calcium manganese tungsten oxide (Ca3Mn2W2O12) in P1; r2SCAN+U; sizes of spin moments (with spin-orbit coupling, Mn) 3.28 μB
Ba4NiTa10O30 in C2; r2SCAN+U; sizes of spin moments (with spin-orbit coupling, Ni) 1.71 μB; net spin moment (with spin-orbit coupling) 2.00 μB per formula unit
intermetallic VIr7 in Fm-3m; r2SCAN meta-GGA; sizes of spin moments (with spin-orbit coupling, V) 0.72 μB; net spin moment (with spin-orbit coupling) 0.40 μB per formula unit
cesium potassium technetium iodide (CsKTcI6) in P312; r2SCAN+rVV10; sizes of spin moments (with spin-orbit coupling, Tc) 2.33 μB
lithium scandium plutonium selenide (Li2ScPuSe4) in P2/m; r2SCAN meta-GGA; sizes of spin moments (with spin-orbit coupling, Pu) 4.59 μB; net spin moment (with spin-orbit coupling) 4.85 μB per formula unit
Sc3I7Cl in Cm; r2SCAN+rVV10; sizes of spin moments (with spin-orbit coupling, Sc) 0.22 μB; net spin moment (with spin-orbit coupling) 1.00 μB per formula unit
Sc3I7Br in P3m1; r2SCAN+rVV10; sizes of spin moments (with spin-orbit coupling, Sc) 0.23 μB; net spin moment (with spin-orbit coupling) 1.00 μB per formula unit
RbBa2US5 in Immm; r2SCAN+rVV10; sizes of spin moments (with spin-orbit coupling, U) 1.07 μB
barium hafnium vanadium oxide (Ba2HfVO6) in I4/mmm; r2SCAN+U; sizes of spin moments (with spin-orbit coupling, V) 0.79 μB
Tl2NpI4Br2 in C2/m; r2SCAN+U; sizes of spin moments (with spin-orbit coupling, Np) 2.89 μB
tungsten chloride (WCl5) in C2/m; r2SCAN+U+rVV10; sizes of spin moments (with spin-orbit coupling, W) 0.59 μB; net spin moment (with spin-orbit coupling) 0.96 μB per formula unit
CmTe2 in P4/nmm; r2SCAN+rVV10; sizes of spin moments (with spin-orbit coupling, Cm) 6.72 μB
Tl2MgMnF6 in Fm-3m; r2SCAN+U; sizes of spin moments (with spin-orbit coupling, Mn) 4.30 μB
copper osmium bromide (CuOsBr6) in C2/m; r2SCAN+U+rVV10; sizes of spin moments (with spin-orbit coupling, Cu) 0.46 μB; sizes of spin moments (with spin-orbit coupling, Os) 1.04 μB
calcium lead manganese fluoride (CaPbMn2F8) in Cmmm; r2SCAN+U; sizes of spin moments (with spin-orbit coupling, Mn) 4.23 μB
intermetallic TaNbMnFe in F-43m; r2SCAN meta-GGA; sizes of spin moments (with spin-orbit coupling, Mn) 0.20 μB; sizes of spin moments (with spin-orbit coupling, Fe) 1.65 μB